Calculated properties

a-Se0.42Ge0.34Te0.24
functional: r2SCAN+rVV10
remark: a learned potential made the glass; this method failed its lab check; its conductivities tend to be low
Allen-Feldman thermal conductivity at 600 K: 0.142 W/(m K)

a-Al0.5Y0.5Ox
functional: r2SCAN+rVV10
remark: a learned potential made the glass; this method failed its lab check; its conductivities tend to be low
Allen-Feldman thermal conductivity at 100 K: 0.450 W/(m K)
Allen-Feldman thermal conductivity at 150 K: 0.640 W/(m K)
Allen-Feldman thermal conductivity at 200 K: 0.777 W/(m K)
Allen-Feldman thermal conductivity at 250 K: 0.873 W/(m K)
Allen-Feldman thermal conductivity at 400 K: 1.03 W/(m K)
Allen-Feldman thermal conductivity at 500 K: 1.08 W/(m K)

a-Ti0.44Hf0.32Y0.24O1.88
functional: r2SCAN+rVV10
remark: a learned potential made the glass; this method failed its lab check; its conductivities tend to be low
Allen-Feldman thermal conductivity at 600 K: 1.09 W/(m K)

a-Hf0.65Si0.22Y0.13O1.94
functional: r2SCAN+rVV10
remark: a learned potential made the glass; this method failed its lab check; its conductivities tend to be low
Allen-Feldman thermal conductivity at 600 K: 0.856 W/(m K)

amorphous hafnium silicon oxynitride (Hf0.52Si0.48O0.8N0.8)
functional: r2SCAN+rVV10
remark: a learned potential made the glass; this method failed its lab check; its conductivities tend to be low
Allen-Feldman thermal conductivity at 100 K: 0.325 W/(m K)
Allen-Feldman thermal conductivity at 150 K: 0.462 W/(m K)
Allen-Feldman thermal conductivity at 200 K: 0.572 W/(m K)
Allen-Feldman thermal conductivity at 250 K: 0.657 W/(m K)
Allen-Feldman thermal conductivity at 400 K: 0.811 W/(m K)
Allen-Feldman thermal conductivity at 500 K: 0.864 W/(m K)

a-S0.79Ge0.21
functional: r2SCAN+rVV10
remark: a learned potential made the glass; this method failed its lab check; its conductivities tend to be low
Allen-Feldman thermal conductivity at 600 K: 0.167 W/(m K)

a-SiO₂–Y₂O₃–Al₂O₃ (83.7 mol% SiO₂, 10.5 mol% Y₂O₃, 5.8 mol% Al₂O₃)
functional: r2SCAN+rVV10
remark: a learned potential made the glass; this method failed its lab check; its conductivities tend to be low
Allen-Feldman thermal conductivity at 600 K: 0.963 W/(m K)

a-Si3N2H5 (ρ = 1.970 g/cm³)
functional: r2SCAN+rVV10
remark: a learned potential made the glass; this method failed its lab check; its conductivities tend to be low
Allen-Feldman thermal conductivity at 100 K: 0.296 W/(m K)
Allen-Feldman thermal conductivity at 150 K: 0.401 W/(m K)
Allen-Feldman thermal conductivity at 200 K: 0.478 W/(m K)
Allen-Feldman thermal conductivity at 250 K: 0.541 W/(m K)
Allen-Feldman thermal conductivity at 400 K: 0.671 W/(m K)
Allen-Feldman thermal conductivity at 500 K: 0.723 W/(m K)

a-Ta0.89Y0.11O2.39
functional: r2SCAN+rVV10
remark: a learned potential made the glass; this method failed its lab check; its conductivities tend to be low
Allen-Feldman thermal conductivity at 100 K: 0.376 W/(m K)
Allen-Feldman thermal conductivity at 150 K: 0.499 W/(m K)
Allen-Feldman thermal conductivity at 200 K: 0.587 W/(m K)
Allen-Feldman thermal conductivity at 250 K: 0.652 W/(m K)
Allen-Feldman thermal conductivity at 400 K: 0.764 W/(m K)
Allen-Feldman thermal conductivity at 500 K: 0.802 W/(m K)

a-Zn0.78Ga0.12W0.1O1.26
functional: r2SCAN+rVV10
remark: a learned potential made the glass; this method failed its lab check; its conductivities tend to be low
Allen-Feldman thermal conductivity at 600 K: 0.804 W/(m K)

a-Al0.5Si0.5O1.75
functional: r2SCAN+rVV10
remark: a learned potential made the glass; this method failed its lab check; its conductivities tend to be low
Allen-Feldman thermal conductivity at 100 K: 0.463 W/(m K)
Allen-Feldman thermal conductivity at 150 K: 0.673 W/(m K)
Allen-Feldman thermal conductivity at 200 K: 0.824 W/(m K)
Allen-Feldman thermal conductivity at 250 K: 0.934 W/(m K)
Allen-Feldman thermal conductivity at 400 K: 1.12 W/(m K)
Allen-Feldman thermal conductivity at 500 K: 1.19 W/(m K)

a-Se0.5In0.2S0.16Ge0.14
functional: r2SCAN+rVV10
remark: a learned potential made the glass; this method failed its lab check; its conductivities tend to be low
Allen-Feldman thermal conductivity at 100 K: 0.149 W/(m K)
Allen-Feldman thermal conductivity at 150 K: 0.160 W/(m K)
Allen-Feldman thermal conductivity at 200 K: 0.164 W/(m K)
Allen-Feldman thermal conductivity at 250 K: 0.167 W/(m K)
Allen-Feldman thermal conductivity at 400 K: 0.170 W/(m K)
Allen-Feldman thermal conductivity at 500 K: 0.170 W/(m K)

a-LaAlOx (La:Al = 90:10)
functional: r2SCAN+rVV10
remark: a learned potential made the glass; this method failed its lab check; its conductivities tend to be low
Allen-Feldman thermal conductivity at 600 K: 0.776 W/(m K)

a-Te0.75Ge0.17Sb0.08
functional: r2SCAN+rVV10
remark: a learned potential made the glass; this method failed its lab check; its conductivities tend to be low
Allen-Feldman thermal conductivity at 600 K: 0.140 W/(m K)

a-Ta0.52Ba0.19Ti0.17Ge0.12O2.07
functional: r2SCAN+rVV10
remark: a learned potential made the glass; this method failed its lab check; its conductivities tend to be low
Allen-Feldman thermal conductivity at 100 K: 0.324 W/(m K)
Allen-Feldman thermal conductivity at 150 K: 0.429 W/(m K)
Allen-Feldman thermal conductivity at 200 K: 0.505 W/(m K)
Allen-Feldman thermal conductivity at 250 K: 0.561 W/(m K)
Allen-Feldman thermal conductivity at 400 K: 0.656 W/(m K)
Allen-Feldman thermal conductivity at 500 K: 0.688 W/(m K)

a-InZnOx (In:Zn = 57:43)
functional: r2SCAN+rVV10
remark: a learned potential made the glass; this method failed its lab check; its conductivities tend to be low
Allen-Feldman thermal conductivity at 100 K: 0.459 W/(m K)
Allen-Feldman thermal conductivity at 150 K: 0.594 W/(m K)
Allen-Feldman thermal conductivity at 200 K: 0.685 W/(m K)
Allen-Feldman thermal conductivity at 250 K: 0.747 W/(m K)
Allen-Feldman thermal conductivity at 400 K: 0.838 W/(m K)
Allen-Feldman thermal conductivity at 500 K: 0.864 W/(m K)